Computed values

monoclinic Hf3N6TaTi2 [C2/m, No. 12]; PET-MAD-S 1.6 (machine-learned potential); cell volume V 258.4 Å³; number of atoms in the cell 24; volume per atom 10.77 Å³
monoclinic Cd5HgS4Se2 [C2, No. 5]; BEEF-vdW; cell volume V 600.6 Å³; number of atoms in the cell 24
C15 Ir2Y; PET-OMATPES (a learned potential that was trained on r²SCAN), at its own relaxed structure and not DFT's; cell volume V 429.8 Å³; number of formula units Z 8
orthorhombic CuGeO3 [Pmma]; rVV10 (remark: not the ground state); cell volume V 123.4 Å³; number of formula units Z 2
W2Ti3C5 [P-6m2]; r²SCAN+rVV10; cell volume V (Z = 1) 105.2 Å³
monoclinic Br2CuGaI2 [C2/m, No. 12]; vdW-DF-cx; cell volume V 335.0 Å³; number of formula units Z 2
trigonal Ge6SiSn5 [P31m, No. 157]; GFN1-xTB (tight binding); cell volume V 325.9 Å³; number of atoms in the cell 12; volume per atom 27.16 Å³
orthorhombic IrMgY [Pnma, No. 62]; DFT (r2SCAN); cell volume V 245.3 Å³; number of atoms in the cell 12
orthorhombic Ba3Ce2O7 [Cmc21, No. 36]; DFT (r2SCAN); cell volume V 876.0 Å³; number of atoms in the cell 48
MgHg2Te3 [Cm]; PET-OMat-S (machine-learned potential); cell volume V 432.6 Å³; number of formula units Z 2; volume per atom 36.05 Å³
monoclinic BiSb2Te3Y6 [C2/m, No. 12]; r²SCAN+rVV10; cell volume V (Z = 2) 709.7 Å³; volume per atom 29.57 Å³
orthorhombic Al2As3Ga2P [Fmm2, No. 42]; DFT (LDA); cell volume V 702.1 Å³; number of formula units Z 4
hexagonal HfN2Ru [P-6m2, No. 187]; DFT (PBE); cell volume V 44.62 Å³; number of formula units Z 1
MgLaPd2Ga [I-4m2]; hybrid DFT (HSE06); cell volume V (Z = 2) 206.5 Å³; volume per atom 20.65 Å³
trigonal Ag2Al9Cu [P-3m1, No. 164]; PET-OMat-S (machine-learned potential); cell volume V 195.7 Å³; number of atoms in the cell 12; volume per atom 16.31 Å³
monoclinic In2Ir3ScZr [Pm, No. 6]; DFT (PBEsol); cell volume V 257.3 Å³; number of formula units Z 2